DFT results

Calculations on p-type conduction in GeAsSe (Pnna) with HSE06 with spin–orbit coupling yield a Seebeck coefficient at 300 K (doping 1e+18 per cm³) of 666 μV/K, a Seebeck coefficient at 300 K (doping 1e+19 per cm³) of 468 μV/K, a Seebeck coefficient at 300 K (doping 1e+20 per cm³) of 275 μV/K and a Seebeck coefficient at 300 K (doping 1e+21 per cm³) of 103 μV/K. With r2SCAN+rVV10, we obtain for a fcc Au(100)/orthorhombic KO(010) junction (remark: this method failed a lab check: work of separation) a work of separation of 0.601 J/m². With r2SCAN, we obtain for Ti3Cu2In2 (Cmmm) a nearest neighbours (Cu–Cu) of 2.43 Å, a nearest neighbours (Cu–In) of 2.62 Å, a nearest neighbours (Ti–Cu) of 2.66 Å and a nearest neighbours (Ti–Ti) of 2.91 Å. With r2SCAN, we obtain for Ca4RhZn3 (Pmm2) a colour CIELAB (L*) of 83, a colour CIELAB (a*) of 0.00, a colour CIELAB (b*) of 6 and a colour CIELAB (C*) of 6. Calculations on WP5O15 (P21/m) with r2SCAN+U+rVV10 yield a mean Bader charge (W) of 3.01 e, a mean Bader charge (P) of 3.86 e and a mean Bader charge (O) of -1.49 e. With HSE06 with spin–orbit coupling, we obtain for WMo2Te6 (P3m1) a undoped conductivity over relaxation time (a, 600 K) of 0.0022 ×10¹⁸ per Ω m s and a undoped conductivity over relaxation time (a, 900 K) of 0.059 ×10¹⁸ per Ω m s. Calculations on anti-Ruddlesden–Popper Ca4Bi2O(001) deposited on cubic Ge(111) with r2SCAN+rVV10 with HSE06 band edges yield a valence offset (film less substrate) of -0.48 eV and a conduction offset (film less substrate) of -0.22 eV. Calculations on fluorine (R-3m) (under an applied pressure of 4.5 GPa) with HSE06+D3 (remark: without LO-TO splitting) yield a top optical phonon of 1112 cm⁻¹.